Computed values

BrCs2IK2O [I4mm] / r²SCAN / unit-cell volume 536.8 Å³ / number of formula units Z 2
wurtzite AsGa / PBEsol / unit-cell volume (4 atoms) 92.05 Å³
defect chalcopyrite Al2CdTe4 [I-4] / LAK / unit-cell volume (14 atoms) 485.9 Å³ / volume per atom 34.71 Å³
AgTe2Y [P-3m1] / PET-MAD-S 1.6 (machine-learned potential) / unit-cell volume 114.7 Å³ / number of atoms in the cell 4
AlAs2In3P2 [Amm2] / optPBE-vdW / unit-cell volume 426.9 Å³ / number of atoms in the cell 16 / volume per atom 26.68 Å³
C17H18N2O [P-1] / r2SCAN+rVV10 / unit-cell volume 663.5 Å³ / number of atoms in the cell 76
Cs2F12Zn3Zr [R-3m] / PBE / unit-cell volume (hexagonal axes) 966.1 Å³ / number of formula units Z 3
SrSe7O15 [Pm] / r2SCAN+rVV10 / unit-cell volume (23 atoms) 334.4 Å³
Mg2N3P [Cmce] / PET-OMat-S (machine-learned potential) / unit-cell volume 497.6 Å³ / number of formula units Z 8
AlFePa [C2/m] / r²SCAN / unit-cell volume 215.9 Å³ / number of atoms in the cell 12
AuSc3 [Pnma] / r²SCAN / unit-cell volume (Z = 4) 352.0 Å³
PdSi2 [Cmce] / r²SCAN / unit-cell volume 370.3 Å³ / number of formula units Z 8